Computed values

## ErBi2O4I (space group P4/mmm, #123), at a temperature of 600 K
r2SCAN results
median speed of heat-carrying phonons along the lowest-κ direction: 1.6 km s⁻¹
median phonon lifetime (heat-carrying modes, minimum-κ direction): 20 ps

## CsCr(CO3)2 (space group R-3, #148), at a temperature of 300 K
r2SCAN+U results
median speed of heat-carrying phonons along the lowest-κ direction: 2.1 km s⁻¹
median phonon lifetime (heat-carrying modes, minimum-κ direction): 16 ps

## PdSe2 (space group P2_1/c, #14), at a temperature of 600 K
r2SCAN+rVV10 results
median speed of heat-carrying phonons along the lowest-κ direction: 1.1 km s⁻¹
median phonon lifetime (heat-carrying modes, minimum-κ direction): 21 ps

## ZnMnIrO6 (space group P-31c, #163), at a temperature of 300 K
r2SCAN+U results
median group speed of heat-carrying modes in the direction of best heat conduction: 2.7 km s⁻¹
median relaxation time of heat-carrying phonons along the highest-κ direction: 15 ps

## KMnSb (space group P4/nmm, #129), at a temperature of 300 K
r2SCAN+rVV10 results
median group speed of heat-carrying modes in the direction of best heat conduction: 1.5 km s⁻¹
median relaxation time of heat-carrying phonons along the highest-κ direction: 14 ps

## GaVO3 (space group Cmcm, #63), at a temperature of 600 K
r2SCAN+U results
median group speed of heat-carrying modes in the direction of best heat conduction: 3.5 km s⁻¹
median relaxation time of heat-carrying phonons along the highest-κ direction: 3.2 ps

## Ru(TeO3)2 (space group P2_1/c, #14), at a temperature of 300 K
r2SCAN results
median speed of heat-carrying phonons along the lowest-κ direction: 1.3 km s⁻¹
median phonon lifetime (heat-carrying modes, minimum-κ direction): 20 ps

## LaCuSe2 (space group P2_1/c, #14), at a temperature of 300 K
r2SCAN+rVV10 results
median speed of heat-carrying phonons along the lowest-κ direction: 0.90 km s⁻¹
median phonon lifetime (heat-carrying modes, minimum-κ direction): 1.9 ps